DFT results

Formula & Symmetry & Method & Result \\
\hline
YNi5 & P6/mmm & PET-OMat-S (machine-learned potential) & cell volume (Z = 1) 80.88 Å³ \\
PdNb2Li & P4/nmm, no. 129 & r²SCAN & unit cell volume 132.6 Å³; number of atoms in the cell 8; volume per atom 16.57 Å³ \\
BiKP2Se6 & P21, no. 4 & PBE & unit cell volume (Z = 2) 585.8 Å³ \\
BiZnK & P4/nmm, no. 129 & PBEsol & conventional cell volume (Z = 2) 178.0 Å³ \\
Cd6Mo & Fm-3m, no. 225 & LDA & unit-cell volume (Z = 4) 558.9 Å³ \\
ordered Ta0.75Nb0.25Al & Pm, no. 6 & HSE12+SOC & conventional cell volume (8 atoms) 132.5 Å³ \\
HfSiC2 & P63mc, no. 186 & r²SCAN & unit cell volume (8 atoms) 104.9 Å³ \\
CaNiSn & P4/nmm & PBEsol & cell volume V 130.8 Å³; number of atoms in the cell 6 \\
TaY2SbO8 & Cm, no. 8 & PBE & cell volume 322.9 Å³; number of atoms in the cell 24; volume per atom 13.45 Å³ \\
FeKCs3Se3 & P31c, no. 159 & r2SCAN+rVV10 & cell volume (Z = 2) 604.3 Å³ \\
Cu3Ca4O7 & Immm, no. 71 & PBE & unit cell volume 346.1 Å³; number of formula units Z 2 \\
ordered Mg0.25Hg0.75Te & P-43m, no. 215 & HISS & unit-cell volume (8 atoms) 274.7 Å³ \\
TaNbP2 & Pmm2 & MACE-MPA-0 (machine-learned potential) & conventional cell volume 61.99 Å³; number of formula units Z 1 \\
PdZn3Au10W2 & Amm2, no. 38 & r²SCAN & unit cell volume (32 atoms) 527.9 Å³; volume per atom 16.50 Å³ \\
Zr3Zn2Al & P4/mmm & r²SCAN & cell volume (Z = 1) 111.6 Å³; volume per atom 18.60 Å³ \\
Zr4AsP & Imma, no. 74 & HSE06 & cell volume 454.9 Å³; number of formula units Z 4 \\
Al2La6NO & Fm-3m, no. 225 & r²SCAN & unit cell volume 1038 Å³; number of atoms in the cell 40 \\
CdI2 & C2/m, no. 12 & PET-OMAD-S+D3(BJ) (machine-learned potential) & unit cell volume 387.9 Å³; number of formula units Z 4; volume per atom 32.32 Å³ \\
Ga4PdRu3 & R-3m, no. 166 & r²SCAN & cell volume V (hexagonal axes) 327.9 Å³; number of formula units Z 3; volume per atom 13.66 Å³ \\
LiBH4 & F-43m, no. 216 & r²SCAN & volume of the unit cell 327.1 Å³; number of formula units Z 4 \\
rock salt InSe & Fm-3m, no. 225 & PET-OMAD-S (machine-learned potential) & unit cell volume (Z = 4) 196.2 Å³ \\
HfSnS3 & Pnma & HSE06+D3 & unit cell volume 448.6 Å³; number of atoms in the cell 20; volume per atom 22.43 Å³ \\
NiCo2RuSi8 & C2/m, no. 12 & r²SCAN & unit cell volume 315.9 Å³; number of atoms in the cell 24 \\
cubic perovskite GaLaO3 & - & MACE-MPA-0+D3(BJ) (machine-learned potential) & unit cell volume 58.76 Å³; number of atoms in the cell 5 \\